First-principles data

MACE-MPA-0 (machine-learned potential) gives FeMoO₆Pb₂ (I4/m) a volume of the conventional unit cell of 263.2 Å³, a number of atoms in the cell of 20 and a volume per atom of 13.16 Å³.
DFT-PBEsol gives B2 TiRu (Pm-3m) a volume of the conventional unit cell of 28.44 Å³ and a number of formula units Z of 1.
DFT (r2SCAN) predicts that Rb<sub>2</sub>KHgF<sub>6</sub> (P-1) has a volume of the conventional unit cell of 192.1 Å³ and a number of atoms in the cell of 10.
DFT (r2SCAN) predicts that Lu<sub>3</sub>CuO<sub>5</sub> (Pm) has a volume of the conventional unit cell of 1030 Å³, a number of formula units Z of 8 and a volume per atom of 14.31 Å³.